First-principles data

Q: What does r2SCAN meta-GGA give for the (114) surface of scheelite-type ScVO4 (space group I41/a)?
A: The γ_surf is 0.93 J/m^2.

Q: What does r2SCAN meta-GGA give for the (0001) surface of CaSnTeO6 (space group P-31c) (ending in half a plane of Ca over 3 O)?
A: The γ_surf is 0.89 J/m^2.

Q: What does r2SCAN+rVV10 give for the (11-1) surface of Sn8Si4TeSe5S10 (space group P1)?
A: The γ_surf is 0.32 J/m^2.

Task: estimate the r2SCAN+rVV10 result for the (10-11) Hf2Te3 surface (space group R-3, rhombohedral).
Answer: γ_surf 0.77 J/m^2

Q: What does DFT (PBEsol) give for the (10-11) surface of Mo3N2 (space group R-3m) (7.3 Å film)?
A: The γ_surf is 2.78 J/m^2.

Task: estimate the r2SCAN meta-GGA result for the (001) MoAlSi surface (space group C2, monoclinic).
Answer: γ_surf 2.15 J/m^2

Q: What does r2SCAN meta-GGA give for the (001) Sc3O4 surface (space group Cmcm, orthorhombic)?
A: The γ_surf is 1.38 J/m^2.

Task: estimate the r2SCAN meta-GGA result for the (010) CaYCuSe3 surface (space group Cmcm, orthorhombic) (terminated by Ca over 2 Se).
Answer: γ_surf 0.51 J/m^2

Q: What does r2SCAN+rVV10 give for the (20-1) face of silica (SiO2) (space group C2, monoclinic)?
A: The γ_surf is 0.52 J/m^2.
When SiO2 (amorphous) is measured, the mean surface energy is 0.26 J/m² (296 K, total surface energy (enthalpy), heat of solution).

Q: What does r2SCAN meta-GGA give for the (011) surface of LiSiB6 (space group Imma) (remark: perhaps lowered by a distortion)?
A: The γ_surf is 2.25 J/m^2.

Q: What does r2SCAN meta-GGA give for the (001) CaHg3As6O18Br2 surface (space group P1, triclinic)?
A: The γ_surf is 0.02 J/m^2.

Q: What does HSE06 hybrid DFT give for the (110) PtCuAl surface (space group F-43m, cubic) (8.2 Å film) (remark: doubtful: it includes the strain energy of another functional's geometry)?
A: The γ_surf is 1.13 J/m^2.

Q: What does r2SCAN+rVV10 give for the (213) surface of AgCu2SbSe4 (space group I-42m)?
A: The γ_surf is 0.46 J/m^2.

Q: What does DFT-LDA give for the (11-20) RuCo2Ni surface (space group P-6m2, hexagonal) (7.7 Å film) (remark: doubtful: it includes the strain energy of another functional's geometry)?
A: The γ_surf is 3.32 J/m^2.

Q: What does r2SCAN meta-GGA give for the (101) SrTh2H6 surface (space group Immm, orthorhombic)?
A: The γ_surf is 0.86 J/m^2.

Q: What does r2SCAN meta-GGA give for the (110) surface of NiPS (space group P213) (ending in S over Ni2PS)?
A: The γ_surf is 0.89 J/m^2.

Task: estimate the HISS result for the (10-10) surface of Mg5Zn (space group R32) (6.2 Å film) (remark: doubtful: it includes the strain energy of another functional's geometry).
Answer: γ_surf 0.77 J/m^2

Task: estimate the r2SCAN meta-GGA result for the (010) face of gallium vanadate (GaVO4) (space group Cmcm, orthorhombic) (terminated by a half layer of Ga over 2 O).
Answer: γ_surf 0.62 J/m^2

Q: What does r2SCAN meta-GGA give for the (001) Mg2AlSbN4 surface (space group I-4, tetragonal) (remark: may be polar)?
A: The γ_surf is 2.15 J/m^2.

Task: estimate the r2SCAN meta-GGA result for the (210) Sr2AlRhO6 surface (space group Fm-3m, cubic).
Answer: γ_surf 1.45 J/m^2

Task: estimate the r2SCAN+rVV10 result for the (100) face of cesium tetrachloroaluminate (CsAlCl4) (space group Pnma, orthorhombic) (terminated by Cl over Cs).
Answer: γ_surf 0.20 J/m^2

Q: What does r2SCAN meta-GGA give for the (20-21) surface of CoNi3 (space group P63/mmc)?
A: The γ_surf is 2.30 J/m^2.

Q: What does r2SCAN meta-GGA give for the (111) MgAl3SnN5 surface (space group C222_1, orthorhombic) (remark: may be polar)?
A: The γ_surf is 2.33 J/m^2.

Q: What does r2SCAN meta-GGA give for the (10-10) surface of Ba3MgTe2S3 (space group P63/m)?
A: The γ_surf is 0.27 J/m^2.

Q: What does DFT (PBEsol) give for the (100) surface of V5Pd (space group C2/m) (8.9 Å film)?
A: The γ_surf is 3.24 J/m^2.

Task: estimate the r2SCAN meta-GGA result for the (001) surface of BaMg3GeN4 (space group Cm) (remark: may be polar).
Answer: γ_surf 1.18 J/m^2

Q: What does r2SCAN meta-GGA give for the (10-12) SrAg2Se2 surface (space group P-3m1, trigonal)?
A: The γ_surf is 0.39 J/m^2.

Q: What does r2SCAN meta-GGA give for the (01-12) surface of CaBi3O6 (space group R-3) (remark: perhaps lowered by a distortion)?
A: The γ_surf is 0.28 J/m^2.

Task: estimate the r2SCAN meta-GGA result for the (20-21) Mn3Cu4Si surface (space group P-6m2, hexagonal).
Answer: γ_surf 1.45 J/m^2

Task: estimate the DFT (PBEsol) result for the (100) CaMgPt2Al surface (space group I-4m2, tetragonal) (10.2 Å film).
Answer: γ_surf 1.16 J/m^2

Task: estimate the r2SCAN meta-GGA result for the (111) surface of HoH2 (space group Fm-3m) (ending in H over Ho).
Answer: γ_surf 0.88 J/m^2

Q: What does vdW-DF3-opt2 give for the (11-20) surface of BaSrZnAl (space group R3m) (8.9 Å film) (remark: doubtful: it includes the strain energy of another functional's geometry)?
A: The γ_surf is 0.63 J/m^2.